First-principles data

Task: estimate the r2SCAN meta-GGA result for Ti4NbGa3 (I4/mcm, tetragonal).
Answer: unit cell volume 524.9 Å³ and number of formula units Z 4

Q: What does r2SCAN meta-GGA give for TaMo2C2 (C2/m)?
A: The unit cell volume is 119.5 Å³ and the number of atoms in the cell is 10.

Task: estimate the DFT (PBEsol) result for B2 CuPd (Pm-3m).
Answer: unit cell volume 25.99 Å³, number of atoms in the cell 2 and volume per atom 12.99 Å³

Q: What does r2SCAN meta-GGA give for Ba3CaRu2Se9 (P-3m1)?
A: The unit cell volume (Z = 1) is 404.4 Å³.

Q: What does r2SCAN+U give for WAs2O7 (C2)?
A: The unit cell volume is 586.0 Å³, the number of formula units Z is 4 and the volume per atom is 14.65 Å³.

Q: What does r2SCAN meta-GGA give for YScGa6 (P4/mmm)?
A: The unit cell volume is 144.2 Å³, the number of atoms in the cell is 8 and the volume per atom is 18.02 Å³.

Task: estimate the DFT (PBE) result for L21 Ni2MnSn.
Answer: unit cell volume 222.5 Å³ and number of atoms in the cell 16

Task: estimate the HSE06 hybrid DFT result for Hf2PdAg (P4/mmm, tetragonal).
Answer: unit cell volume (Z = 1) 76.15 Å³ and volume per atom 19.04 Å³

Task: estimate the r2SCAN+D3(BJ) result for W2ReS4Se2 (Cm, monoclinic).
Answer: unit cell volume 337.3 Å³ and number of atoms in the cell 18

Task: estimate the PET-OMat-S (machine-learned potential) result for Ge2Si3C3Sn2 (R3m).
Answer: unit cell volume (hexagonal axes) 512.3 Å³, number of formula units Z 3 and volume per atom 17.08 Å³

Task: estimate the DFT (PBEsol) result for Ga2Al2SbPAs2 (C2, monoclinic).
Answer: unit cell volume 376.6 Å³, number of formula units Z 2 and volume per atom 23.54 Å³

Task: estimate the r2SCAN meta-GGA result for Ba4Ir4Ga2SiGe (I4mm, tetragonal).
Answer: unit cell volume 646.3 Å³ and number of formula units Z 2

Q: What does r2SCAN+rVV10 give for Fr2MnTe2S6 (P-3c1, trigonal)?
A: The unit cell volume is 680.2 Å³ and the number of formula units Z is 2.

Q: What does r2SCAN meta-GGA give for BaCdMgTeO6 (F-43m, cubic)?
A: The unit cell volume (40 atoms) is 503.4 Å³ and the volume per atom is 12.58 Å³.

Task: estimate the DFT (PBEsol) result for RbMgSb (P4/nmm, tetragonal).
Answer: unit cell volume (6 atoms) 199.2 Å³

Q: What does PET-OMAD-S (machine-learned potential) give for Mo4Sn3PbO16 (R3, rhombohedral)?
A: The unit cell volume (hexagonal axes) is 1174 Å³ and the number of atoms in the cell is 72.